{"formula": "NaBi", "sg": "P4/mmm", "xc": "r2SCAN+rVV10", "total magnetic moment [μB per formula unit]": 0.00}
{"formula": "FeNb2Te3S3", "sg": "Cm", "xc": "HSE06 hybrid DFT", "remark": "another spin order may be lower", "total spin moment [μB/formula unit]": 2.80}
{"formula": "L12 FePt3", "sg": "Pm-3m", "xc": "r2SCAN meta-GGA", "remark": "not the ground state", "total magnetic moment [μB/formula unit]": 4.71}
{"formula": "Ni11Be9", "sg": "C2/m", "xc": "r2SCAN meta-GGA", "net magnetic moment [μB per formula unit]": 0.00}
{"formula": "MgV2S4", "sg": "Pnnm", "xc": "r2SCAN+rVV10", "total spin moment per formula unit [μB]": 0.00}
{"formula": "ScBi2FeO6", "sg": "R3", "xc": "PBE0", "remark": "another spin order may be lower", "magnetic moment [μB/formula unit]": 5.0}
{"formula": "Sr2MgAl3", "sg": "R-3m", "xc": "r2SCAN meta-GGA", "total spin moment [μB per formula unit]": 0.00}
{"formula": "C14 Laves phase TiFe2", "sg": "P63/mmc", "xc": "DFT (PBE)", "remark": "doubtful", "total spin moment [μB/formula unit]": 2.58}
{"formula": "NiPd3Si4", "sg": "P21/m", "xc": "r2SCAN meta-GGA", "magnetic moment [μB per formula unit]": 0.00}
{"formula": "Pt2FePd5", "sg": "I4/mmm", "xc": "TPSS", "remark": "another spin order may be lower", "net moment [μB/formula unit]": 5.39}
{"formula": "CrAu5As", "sg": "P4/mmm", "xc": "OFR2", "remark": "not the ground state", "net moment [μB/formula unit]": 4.22}
{"formula": "SrSm2BeO5", "sg": "C2221", "xc": "HSE06 hybrid DFT", "remark": "4f moments left out", "net magnetic moment [μB/formula unit]": 0.00}
{"formula": "α-titanium tribromide", "xc": "BEEF-vdW", "remark": "other calculations of this phase find no net moment", "total magnetic moment [μB per formula unit]": 1.0}
{"formula": "Na2MnVO4", "sg": "C2/m", "xc": "PBE+U", "remark": "another spin order may be lower", "net magnetic moment [μB per formula unit]": 6.0}
{"formula": "HfVS4", "sg": "P-3m1", "xc": "PBE+D3(BJ)", "remark": "another spin order may be lower", "total spin moment [μB per formula unit]": 1.02}
{"formula": "Na2USnCl8", "sg": "P2/m", "xc": "r2SCAN+U", "magnetic moment per formula unit [μB]": 2.00}
{"formula": "Co3Ge2As", "sg": "Pnma", "xc": "r2SCAN meta-GGA", "net magnetic moment per f.u. [μ_B]": 0.38}
{"formula": "Ba2ScO4", "sg": "I4/mmm", "xc": "r2SCAN meta-GGA", "magnetic moment per formula unit [μB]": 1.00}
{"formula": "Li3AlSe3", "sg": "Pm", "xc": "r2SCAN meta-GGA", "total spin moment [μB/formula unit]": 0.00}
{"formula": "C16H24F4CuN2", "sg": "C2", "xc": "DFT-LDA", "remark": "another spin order may be lower", "net magnetic moment [μB per formula unit]": 1.00}
{"formula": "CsLiMnS2", "sg": "I-4m2", "xc": "r2SCAN meta-GGA", "total spin moment [μB/formula unit]": 0.00}
{"formula": "CaCo2As2", "sg": "I4/mmm", "xc": "DFT (PBEsol)", "total magnetic moment per formula unit [μB]": 1.21}
{"formula": "Nb4W5", "sg": "I4/mmm", "xc": "r2SCAN meta-GGA", "total magnetic moment per formula unit [μB]": 0.00}
{"formula": "SbO(AsO4)", "sg": "P212121", "xc": "HSE06 hybrid DFT", "magnetic moment per formula unit [μB]": 0.00}
{"formula": "Ag3Cd2PuO6", "sg": "C2/m", "xc": "r2SCAN meta-GGA", "net magnetisation [μB per formula unit]": 0.00}
{"formula": "LuAu", "sg": "Cmcm", "xc": "DFT (PBE)", "net moment [μB/formula unit]": 0.00}
{"formula": "Hf2ZrC2", "sg": "C2/m", "xc": "r2SCAN meta-GGA", "magnetic moment [μB/formula unit]": 0.00}
{"formula": "RaLaFe2O5", "sg": "Pmma", "xc": "r2SCAN meta-GGA", "net magnetic moment per f.u. [μ_B]": 0.00}
{"formula": "CaNiO3", "sg": "Pnma", "xc": "r2SCAN+U", "magnetic moment [μB/formula unit]": 0.00}
{"formula": "rock-salt indium(III) arsenide", "xc": "r2SCAN meta-GGA", "total spin moment [μB per formula unit]": 0.00}
{"formula": "AcPdH3", "sg": "Pm-3m", "xc": "r2SCAN meta-GGA", "total spin moment [μB/formula unit]": 0.00}
{"formula": "NaHfZrTe3", "sg": "R3m", "xc": "r2SCAN meta-GGA", "total magnetic moment [μB per formula unit]": 0.00}